Computed values

formula; space group; experiment; method; result
orthorhombic LaOS; Cmce; -; r2SCAN; "shear modulus G 42.6 GPa; tensile modulus 111 GPa; Poisson's ratio σ 0.30; D_calc 5.29 g/cm3; bulk modulus 92.5 GPa; universal anisotropy 0.52"
monoclinic HfZrNiSi2; C2/m; -; r2SCAN; "shear modulus G 85.3 GPa; tensile modulus 219 GPa; Poisson's ratio σ 0.28; D_calc 8.12 g/cm3; bulk modulus 169 GPa; universal anisotropy 0.51"
Na4Cl; R-3m; -; r2SCAN; "shear modulus G 4 GPa; tensile modulus 11 GPa"
hexagonal SrLa5In3; P-62m; -; r2SCAN; "shear modulus G 20.7 GPa; tensile modulus 52.8 GPa; Poisson's ratio σ 0.28; D_calc 6.17 g/cm3; bulk modulus 39.2 GPa; universal anisotropy 0.23"
orthorhombic CuZnAsO4; Pnma; -; r2SCAN+U; "shear modulus G 44.8 GPa; tensile modulus 120 GPa"
orthorhombic AgPdO2; Pmmm; -; r2SCAN; "shear modulus G 21.2 GPa; tensile modulus 60.3 GPa; Poisson's ratio σ 0.43; D_calc 7.50 g/cm3; bulk modulus 131 GPa; universal anisotropy 7.1"
orthorhombic Mg5GaSn6; Cmmm; -; r2SCAN; "shear modulus G 9.4 GPa; tensile modulus 26.5 GPa; Poisson's ratio σ 0.41; D_calc 5.35 g/cm3; bulk modulus 50.5 GPa; universal anisotropy 2.5"
tetragonal Fe5Ni4; I4/mmm; -; r2SCAN; "shear modulus G 72.2 GPa; tensile modulus 193 GPa; Poisson's ratio σ 0.33; D_calc 8.37 g/cm3; bulk modulus 191 GPa; universal anisotropy 2.2"
Ho3Tl5; Cmcm; -; r2SCAN; "shear modulus G 23.5 GPa; tensile modulus 62.6 GPa; Poisson's ratio σ 0.33; D_calc 12 g/cm3; bulk modulus 62.6 GPa; universal anisotropy 0.35"
hexagonal CoMn3O8; P63mc; -; r2SCAN+U; "shear modulus G 90.8 GPa; tensile modulus 229 GPa; Poisson's ratio σ 0.26; D_calc 4.94 g/cm3; bulk modulus 156 GPa; universal anisotropy 0.11"
CoMn2Ti3(PO4)6; P1; -; r2SCAN+U; "shear modulus G 58.0 GPa; tensile modulus 151 GPa; Poisson's ratio σ 0.30; D_calc 3.29 g/cm3; bulk modulus 129 GPa; universal anisotropy 0.06"
orthorhombic NaCdBi; Pnma; -; r2SCAN+rVV10; "shear modulus G 13 GPa; tensile modulus 34 GPa"
orthorhombic Zr4ON3; Cmmm; -; r2SCAN; "shear modulus G 131 GPa; tensile modulus 332 GPa"
ZnPtF6; R-3; density 6.31 g/cm³ (LiSbF6 type, powder); r2SCAN; "shear modulus G 27.0 GPa; tensile modulus 66.7 GPa; Poisson's ratio σ 0.23; D_calc 6.32 g/cm3; bulk modulus 38.7 GPa; universal anisotropy 2.6"
monoclinic AlTaS4; P2/m; -; r2SCAN+rVV10; "shear modulus G 21.3 GPa; tensile modulus 54.3 GPa; Poisson's ratio σ 0.27; D_calc 4.56 g/cm3; bulk modulus 29.8 GPa; universal anisotropy 10"
trigonal YOF; -; -; r2SCAN; "shear modulus G 70 GPa; tensile modulus 180 GPa"
CaGeO3; I41/a; "density 4.44 g/cm³ (garnet), bulk modulus 124 GPa (garnet); CaGeO3 (perovskite, Pnma): shear modulus 109 GPa (isotropic aggregate)"; r2SCAN; "shear modulus G 67.1 GPa; tensile modulus 172 GPa; Poisson's ratio σ 0.28; D_calc 4.41 g/cm3; bulk modulus 129 GPa; universal anisotropy 0.16"
monoclinic ZrSiAs2; Pm; -; r2SCAN; "shear modulus G 77.6 GPa; tensile modulus 188 GPa; Poisson's ratio σ 0.21; D_calc 5.98 g/cm3; bulk modulus 107 GPa; universal anisotropy 0.25"
monoclinic Ba2RhAg; P21/m; -; r2SCAN; "shear modulus G 11.9 GPa; tensile modulus 31.4 GPa; Poisson's ratio σ 0.32; D_calc 6.40 g/cm3; bulk modulus 28.7 GPa; universal anisotropy 0.37"
tetragonal CrPd8; I4/mmm; -; r2SCAN; "shear modulus G 46.0 GPa; tensile modulus 127 GPa; Poisson's ratio σ 0.38; D_calc 11.3 g/cm3; bulk modulus 178 GPa; universal anisotropy 1.2"
hexagonal Y2BiSe; P63/mmc; -; r2SCAN; "shear modulus G 41 GPa; tensile modulus 103 GPa"
tetragonal PdAuAl4; P4/mmm; -; r2SCAN; "shear modulus G 41.4 GPa; tensile modulus 111 GPa; Poisson's ratio σ 0.34; D_calc 6.45 g/cm3; bulk modulus 118 GPa; universal anisotropy 0.22"
monoclinic SrHfSi2O7; C2; -; r2SCAN; "shear modulus G 68.1 GPa; tensile modulus 177 GPa; Poisson's ratio σ 0.30; D_calc 5.13 g/cm3; bulk modulus 140 GPa; universal anisotropy 1.3"
monoclinic Li4MoO5; C2/c; -; r2SCAN+U; "shear modulus G 42 GPa; tensile modulus 106 GPa"
tetragonal CsPd4Se2Cl4; P-42m; -; r2SCAN; "shear modulus G 8 GPa; tensile modulus 23 GPa"
monoclinic NbWS4; Pm; -; r2SCAN+rVV10; "shear modulus G 37.8 GPa; tensile modulus 93.0 GPa; Poisson's ratio σ 0.23; D_calc 6.00 g/cm3; bulk modulus 42.1 GPa; universal anisotropy 5.5"
Mg2Al2Se5; P-3m1; -; r2SCAN+rVV10; "shear modulus G 22.4 GPa; tensile modulus 56.7 GPa; Poisson's ratio σ 0.27; D_calc 3.97 g/cm3; bulk modulus 37.5 GPa; universal anisotropy 1.3"
MgMn5FeO12; P1; -; r2SCAN+U+rVV10; "shear modulus G 53.2 GPa; tensile modulus 133 GPa; Poisson's ratio σ 0.25; D_calc 4.47 g/cm3; bulk modulus 65.7 GPa; universal anisotropy 5.8"
cubic Ba3Pt4Sn4; I-43m; -; r2SCAN; "shear modulus G 13.3 GPa; tensile modulus 37.7 GPa; Poisson's ratio σ 0.42; D_calc 9.18 g/cm3; bulk modulus 74.3 GPa; universal anisotropy 3.5"
hexagonal BaGe4O9; P-6c2; -; r2SCAN; "shear modulus G 53 GPa; tensile modulus 139 GPa"
stannite Cu2ZnGeTe4; -; density 6.067 g/cm³ (stannite, 300 K, X-ray); r2SCAN+rVV10; "shear modulus G 26.4 GPa; tensile modulus 68.6 GPa; Poisson's ratio σ 0.30; D_calc 6.01 g/cm3; bulk modulus 57.1 GPa; universal anisotropy 0.75"
orthorhombic CaMg2WN4; Pmn21; -; r2SCAN; "shear modulus G 50.2 GPa; tensile modulus 132 GPa; Poisson's ratio σ 0.31; D_calc 4.86 g/cm3; bulk modulus 112 GPa; universal anisotropy 0.55"